Computed values

Formula	Symmetry	System	Method	Remark	Result
Ag2 F6 Na1	C2/c	-	r2SCAN	-	site magnetic moment (max.) 0.43 μB; saturation magnetization 0.00 T; ferromagnetic stabilization energy relative to the lowest competing magnetic order -18 meV per magnetic atom
FeB-type HfB	Pnma	-	LDA	-	magnetic moment 0.0 μB per atom
H6 Ir1 Rb3	Fm$\bar{3}$m	-	r2SCAN	-	cohesion energy calculated with SO coupling 2.71 eV atom⁻¹
monoclinic BiVO$_{4}$ (110) deposited on Te$_{3}$SeO$_{8}$ (001)	-	-	r2SCAN+rVV10 with HSE06 band edges	-	valence band offset E$_{v}$(BiVO$_{4}$) − E$_{v}$(Te$_{3}$SeO$_{8}$) 0.468 eV; conduction band offset E$_{c}$(BiVO$_{4}$) − E$_{c}$(Te$_{3}$SeO$_{8}$) -0.310 eV
Cu1 Ni2 Se4	Cmmm	-	r2SCAN	metallic, and in good metals electrons carry most of the heat	B/G 2.64; longitudinal sound velocity 4.43 km s⁻¹; v$_{t}$ 2.22 km s⁻¹; average speed of sound 2.49 km s⁻¹; Debye temperature θ$_{D}$ 282 K; κ$_{ph}$,min 0.71 W/m-K
Cd1 Cs1 Fe1 H6 Rb1	P3m1	-	HSE06	-	theoretical minimum direct band gap 3.601 eV; shear modulus (VRH average) 13.50 GPa; polycrystalline Young's modulus (Hill) 33.95 GPa; second-order elastic constant C$_{11}$ 34.32 GPa; second-order elastic constant C$_{12}$ 13.73 GPa; second-order elastic constant C$_{13}$ 0.42 GPa
Ti$_{2}$O(PO$_{4}$)$_{2}$·2H$_{2}$O	P$\bar{1}$	-	r2SCAN	-	elastic constant C$_{44}$ 33.1 GPa; elastic constant C$_{55}$ 50.3 GPa; elastic constant C$_{66}$ 23.8 GPa; elastic constant C$_{14}$ 5.9 GPa; elastic constant C$_{15}$ 18.7 GPa; elastic constant C$_{16}$ 2.2 GPa
K2Hf3OF12	R-3m	-	r2SCAN	-	average self-force constant of K 38 N/m; average self-force constant of Hf 453 N/m; average self-force constant of O 298 N/m; average self-force constant of F 132 N/m
S	C2/c	at 6 GPa	r2SCAN+D3(BJ)	doubtful	directionally averaged hole effective mass (harmonic mean) 1.270 mₑ
Al3 N1 O3	R$\bar{3}$m	F substitutional on O	r2SCAN with HSE06 band edges	further charges may be stable	unpaired-spin count for q = +1 0.00; unpaired-spin count for q = 0 1
Co1 Ge1	Pnma	absolute temperature 600 K	r2SCAN	-	wavenumber below which vibrational modes carry 50% of the heat current 97 cm⁻¹; wavenumber below which vibrational modes carry 90% of the heat current 209 cm⁻¹
As1 Ce2 Te3	P$\bar{4}$m2	-	HSE06	-	theoretical band gap 0.0 eV
Co1 Ru2 Zr3	P4/mmm	neutral Co monovacancy, Co-rich limit	r2SCAN	-	defect formation energy (no ionic relaxation) 1.53 eV; ΔM$_{net}$ -2.2 μB
Ni12 P7 Tm2	P$\bar{6}$	-	r2SCAN	-	R at λ = 450 nm 40 %; R at λ = 550 nm 46 %; R at λ = 633 nm 49 %; R at λ = 650 nm 49 %
luzonite-type Ga$_{0.75}$Al$_{0.25}$As	-	-	r2SCAN	-	principal EFG component V$_{zz}$ at the Ga site 0.073 ×10²¹ V/m²; EFG asymmetry (Ga) 0.00; magnitude of the Ga quadrupole coupling constant 0.303 MHz; highest nuclear quadrupole resonance frequency of gallium 0.152 MHz; principal EFG component V$_{zz}$ at the Al site 0.00 ×10²¹ V/m²; principal EFG component V$_{zz}$ at the As site -4.94 ×10²¹ V/m²
Cr1 Nb3 S6	P6$_{3}$22	(10$\bar{1}$0)-oriented surface, Nb$_{2}$S$_{4}$ termination above CrNb$_{2}$S$_{4}$	r2SCAN	-	E$_{vac}$ − E$_{F}$ 4.4 eV
Ir1 Li2 Pd1 Sc2 Sn2	P$\bar{4}$m2	-	r2SCAN	-	occupation n_5s per Sn atom 1.4; Sn 5s-band center vs. E$_{F}$ (occupied states) -7.97 eV; occupation n_5p per Sn atom 3.4; Sn 5p-band center vs. E$_{F}$ (occupied states) -2.82 eV
Au1 Ca4	Pm$\bar{3}$m	-	r2SCAN	-	absorptive part of the interband relative permittivity at 0.5 eV 37; absorptive part of the interband relative permittivity at 0.75 eV 34; absorptive part of the interband relative permittivity at 1 eV 27; absorptive part of the interband relative permittivity at 1.25 eV 21; absorptive part of the interband relative permittivity at 1.5 eV 17; absorptive part of the interband relative permittivity at 2 eV 6.8
Cu2 Pu1	Imma	-	r2SCAN	-	occupation n_6d per Pu atom 2.7; Pu 6d-band center vs. E$_{F}$ (occupied states) -2.70 eV; occupation n_5f per Pu atom 5.4; Pu 5f-band center vs. E$_{F}$ (occupied states) -1.01 eV; occupation n_3d per Cu atom 9.7; Cu 3d-band center vs. E$_{F}$ (occupied states) -3.25 eV
Ruddlesden-Popper Sr$_{2}$TiO$_{4}$	I4/mmm	+4.5% axial strain in the [110] direction	PBEsol	doubtful	directionally averaged hole effective mass (harmonic mean) 1.548 mₑ
Pb1 Se1	P6$_{3}$mc	conduction-band electrons	HSE06 + SOC	-	maximum PF/τ at room temperature 13 ×10¹⁰ W/(m K² s); maximum PF/τ at 600 K 34 ×10¹⁰ W/(m K² s); maximum PF/τ at 900 K 60 ×10¹⁰ W/(m K² s)
Cu (111) on top of NiTiO$_{3}$ (0001)	-	-	r2SCAN+rVV10	this method failed a lab check: work of separation	separation work 1.25 J/m2
Ag1 O2 S1 Tl5	P4/mmm	-	MS0	-	theoretical band gap 0.0 eV
Pd (111) on top of AlTi$_{4}$N$_{3}$ (0001)	-	-	r2SCAN+rVV10	-	separation work 5.63 J/m2; shortest distance across the interface 2.40 Å; contact potential difference Φ(Pd) − Φ(AlTi$_{4}$N$_{3}$) 0.529 eV
Ge1 Mg1 Ta1	P4/nmm	-	PBEsol	-	incompressibility 105 GPa
Rh (111) coating on ZnO (10$\bar{1}$0)	-	-	r2SCAN+rVV10	this method failed a lab check: a work of adhesion's change between two substrates	ideal work of separation (W$_{sep}$) 1.86 J/m2; effective work of adhesion min(W$_{sep}$, 2γ_metal) 1.86 J/m2; contact angle (CA) 108 degrees
Li1 O4 Pd1 Rh1	Imma	-	r2SCAN	-	principal EFG component V$_{zz}$ at the Li site 0.032 ×10²¹ V/m²; EFG asymmetry (Li) 0.99; magnitude of the Li quadrupole coupling constant 0.031 MHz; highest nuclear quadrupole resonance frequency of lithium 0.018 MHz; principal EFG component V$_{zz}$ at the Rh site 3.88 ×10²¹ V/m²; EFG asymmetry (Rh) 0.56
Mo2Ir3Zn	P4/mmm	-	r2SCAN	-	unscreened intraband plasma energy 6.51 eV; minimum unscreened ħω_p over polarizations 5.43 eV; solar energy absorption of an opaque layer 34 %; T$_{vis}$ of a 10 nm film 11 %; bandwidth of hyperbolic dispersion 0.00 eV; absorptive part ε$_{2}$ of the interband dielectric function averaged from 800 to 2500 nm 38
CaNiAs	I41md	-	r2SCAN	-	formation energy from the elements -0.9 eV atom⁻¹
Sb$_{2}$Te (0001) on top of Ag$_{5}$SbS$_{4}$ (110)	-	-	r2SCAN+rVV10	-	shortest distance across the interface 2.94 Å; dipole-induced potential shift at the interface -0.47 eV
Ca5Si7	P-62m	-	r2SCAN	-	mean Bader effective charge Q$_{B}$ of Ca 1.34 e; mean Bader effective charge Q$_{B}$ of Si -0.96 e
Ba3 S2 Te1	P$\bar{3}$m1	-	r2SCAN + SOC	-	intrinsic carrier concentration at 900 K 3.9e+15 per cm³